First-principles data

| crystal | symmetry | functional | result |
|---|---|---|---|
| Nd6TcO12 | R-3 | DFT (r2SCAN) | unit cell volume (hexagonal axes) 863.6 Å³; number of atoms in the cell 57; volume per atom 15.15 Å³ |
| Mg₁₃O₁₄ | #148 | DFT (r2SCAN) | unit-cell volume (hexagonal axes, 81 atoms) 763.8 Å³; volume per atom 9.430 Å³ |
| GeH₃BCl₅NSi | #11 | HSE06+D3 | unit cell volume (24 atoms) 512.2 Å³; volume per atom 21.34 Å³ |
| Pt₆Pd₅Fe | #71 | DFT (r2SCAN) | cell volume 358.1 Å³; number of atoms in the cell 24 |
| MgZn2Se3 | P3m1 | PET-MAD-S 1.6 (machine-learned potential) | volume of the unit cell 143.3 Å³; number of formula units Z 1; volume per atom 23.88 Å³ |
| NbS₂ | #166 | GFN1-xTB (tight binding) | unit cell volume (hexagonal axes) 144.6 Å³; number of atoms in the cell 9 |
| rutile MgF₂ | - | HSE06+D3 | volume of the unit cell 64.26 Å³; number of formula units Z 2; volume per atom 10.71 Å³ |
| MgBa₂F₆ | #139 | vdW-DF2 | volume of the unit cell (Z = 2) 282.6 Å³ |